SnInLa6 (P4/mmm)
functional: r2SCAN meta-GGA
ρλ figure of merit along the worst transport axis: 16.7 ×10⁻¹⁶ Ω m²
transport spin polarization P_t: 0.0 %

Al2Ga5Sc5 (C2/m)
functional: r2SCAN meta-GGA
ρλ figure of merit along the worst transport axis: 30.7 ×10⁻¹⁶ Ω m²

RuNi4Mo (Cmcm)
functional: r2SCAN meta-GGA
ρλ figure of merit along the worst transport axis: 18.8 ×10⁻¹⁶ Ω m²
transport spin polarization P_t: -7 %

CoYC2 (Cmcm)
functional: r2SCAN meta-GGA
ρλ figure of merit along the worst transport axis: 115 ×10⁻¹⁶ Ω m²

Hf4PtN2 (Cmcm)
functional: r2SCAN meta-GGA
ρλ figure of merit along the worst transport axis: 35.0 ×10⁻¹⁶ Ω m²

Cd5Rh2 (Pbam)
functional: r2SCAN meta-GGA
ρλ figure of merit along the worst transport axis: 37.4 ×10⁻¹⁶ Ω m²

molybdenum triboride (MoB3) (R-3m)
functional: r2SCAN meta-GGA
ρλ figure of merit along the worst transport axis: 33.3 ×10⁻¹⁶ Ω m²

La4SbTeS2 (Imma)
functional: r²SCAN+rVV10
ρλ figure of merit along the worst transport axis: 38.3 ×10⁻¹⁶ Ω m²

LaFe4Ga8 (I4/mmm)
functional: r2SCAN meta-GGA
ρλ figure of merit along the worst transport axis: 25.3 ×10⁻¹⁶ Ω m²

Pd4MgSc3 (R-3m)
functional: r2SCAN meta-GGA
ρλ figure of merit along the worst transport axis: 9.94 ×10⁻¹⁶ Ω m²

Al5Fe6Mo (Cmmm)
functional: r2SCAN meta-GGA
ρλ figure of merit along the worst transport axis: 41.2 ×10⁻¹⁶ Ω m²

In2HfSc5 (Pbam)
functional: r2SCAN meta-GGA
ρλ figure of merit along the worst transport axis: 29.3 ×10⁻¹⁶ Ω m²
transport spin polarization P_t: -14 %